| Crystal | Space group | Case | Functional | Remark | Surface electron affinity [eV] |
|---|---|---|---|---|---|
| Ca₂O₈Ru₃ | C2/m | (110) face, top layer O, then O and Ca, from the bulk band edges | HSE06 | - | 3.67 |
| CaMg5P4 | P-3m1 | (11-20) surface, 8.4 Å film | HSE06 | - | 2.80 |
| As₃H₅O₁₀ | P1̄ | (011̄) face, top layer half a plane of H, then H and O, from the bulk band edges | r2SCAN+rVV10 | - | 3.59 |
| AlBa₂LaSe₅ | Cmc2₁ | (010) face, top layer LaSe, then Se, from the bulk band edges | r2SCAN+rVV10 | - | 3.22 |
| PbS₃Sn | Pnma | (101) face, top layer Pb, then half a plane of S, S, PbS and Sn, from the bulk band edges | HSE06 | - | 3.16 |
| Ba₃Bi₂CaO₉ | P3̄m1 | (101̄0) face, top layer half a plane of O, then BaBiO, 2 O and BaCaO, from the bulk band edges | r2SCAN | - | 4.74 |
| Ag2GaBSe4 | I-4 | (101) surface, ending in Se over Ga, from the bulk band edges | r2SCAN | - | 4.27 |
| SrErCuS3 | Cmcm | (001) surface, ending in half a plane of SrCuS over S, from the bulk band edges | r2SCAN | 4f levels left out | 3.28 |